Computed values

Calculations on AgAu2Sb [Pmmm] with SevenNet-l3i5 (machine-learned potential) (remark: doubtful: it relaxed to a cell whose proportions differ from the given one's by over 8%) yield a conventional cell volume of 92.07 Å³ and a number of atoms in the cell of 4.
With MACE-MPA-0 (machine-learned potential), we obtain for InGa5B2Sb8 [R3m] a conventional cell volume (hexagonal axes) of 1325 Å³, a number of formula units Z of 3 and a volume per atom of 27.61 Å³.
With DFT-PBE, we obtain for YHf2Nb [Pmm2] a conventional cell volume (4 atoms) of 92.50 Å³.
With DFT-r2SCAN, we obtain for Ba2Au [P4/mmm] a conventional cell volume (3 atoms) of 144.5 Å³.
Calculations on In2FeCo9N3 [P-3m1] with DFT-PBEsol yield a conventional cell volume of 158.7 Å³ and a number of formula units Z of 1.
With DFT-r2SCAN, we obtain for La2PdAuGe2 [P-6m2] a conventional cell volume of 142.0 Å³, a number of atoms in the cell of 6 and a volume per atom of 23.67 Å³.
With DFT (LDA), we obtain for Rb2NaIrO6 [Fm-3m] a conventional cell volume (40 atoms) of 558.0 Å³ and a volume per atom of 13.95 Å³.
Calculations on SrGaAl [P-6m2] with DFT-PBEsol yield a conventional cell volume (Z = 1) of 78.75 Å³.